DFT results

According to r2SCAN+D3(BJ), GaSe2 (P-1, #2) has a cell volume of 154.2 Å³ and a number of atoms in the cell of 6.
According to r2SCAN, Cd3(AsO4)2 (cadmium arsenate) (P21/c, #14) has a volume of the unit cell of 734.2 Å³ and a number of formula units Z of 4.
At the PBE+U level, AuFeZr2F11 (C2/m, #12) shows a unit-cell volume of 472.8 Å³ and a number of atoms in the cell of 30.
At the PBEsol level, Sr4SeS3 (Pm-3m, #221) shows a conventional cell volume of 220.0 Å³ and a number of atoms in the cell of 8.